We ran r²SCAN with HSE06 band edges on a Th_Ca center in ekanite (Ca₂ThSi₈O₂₀) (in the growth that favours it most) (remark: further charges may be stable) and found that its defect formation energy E^f for a mid-gap Fermi level is -0.05 eV. We ran PBEsol on the (110) facet of Fe₂Ni₃Cu (P4/mmm) (7.0 Å film) and found that its net spin moment is 1.18 μB per atom. When RbTlBe₂F₆ (Imma) is calculated with r²SCAN, the mean atoms-in-molecules (AIM) charge on Rb is 0.92 e, the mean atoms-in-molecules (AIM) charge on Tl is 0.90 e, the mean atoms-in-molecules (AIM) charge on Be is 1.78 e and the mean atoms-in-molecules (AIM) charge on F is -0.90 e. When the (010) facet of TaCo₂B (P2₁/c) (outermost layer 2 Co, subsurface TaB) is calculated with r²SCAN, the change in distance of the outermost Co atoms from the slab midplane on relaxation is -0.08 angstrom. When V2FeNi6 (C2/m) is calculated with r²SCAN, the site-resolved magnetic moment (V) is -0.77 Bohr magnetons and the site-resolved magnetic moment (Fe) is 2.48 Bohr magnetons. We ran r²SCAN+U on LiNiMnO4 (Imma) and found that its Nv at room temperature is 7.1e+19 cm^-3, its splitting between the top valence band and the next same-spin band is 0.01 eV and its magnitude of the VBM offset between spin channels is 1.28 eV. We ran r²SCAN+rVV10 shifted to the HSE06 gap on C₁₄H₁₄ClN (P-1) and found that its lowest photon energy with direct absorption coefficient α_dir ≥ 1 μm⁻¹ is 3.93 eV, its calculated optical absorption onset relative to Eg is 0.12 eV, its lowest photon energy with direct absorption coefficient α_dir ≥ 10 μm⁻¹ is 3.95 eV, its α at 589 nm (direct transitions only) is 0.00 per μm and its ideal solar cell efficiency η (thickness L = 0.5 μm, direct absorption) is 0.1 %. We ran PBEsol on TlNbF₈ (Amm2) (remark: doubtful: two programs disagree under PBEsol) and found that its k at 193 nm is 1.104. When C₆H₆N₂O₄ (Pc) is calculated with r²SCAN+rVV10, the mean atoms-in-molecules (AIM) charge on C is 0.99 e, the mean atoms-in-molecules (AIM) charge on H is 0.29 e, the mean atoms-in-molecules (AIM) charge on O is -1.25 e and the mean atoms-in-molecules (AIM) charge on N is -1.33 e. We ran r²SCAN-L on Y3TaS7 (Cmcm) (remark: doubtful: it includes the strain energy of another functional's geometry) and found that its E_f is -1.84 eV/atom. We ran r²SCAN on Li₄SrSi₂S₂ (P-3m1) and found that its net spin moment is 0.00 μB per atom. When Bi₃CuO₆ (P2₁) is calculated with r²SCAN+U, the EFG Vzz (Cu) is -7.99 ×10²¹ V/m², the Cu-site field-gradient asymmetry parameter is 0.15, the modulus of the copper nuclear quadrupole coupling e²Qq/h is 42.5 MHz and the position of the highest-frequency peak in the copper NQR spectrum is 21.3 MHz.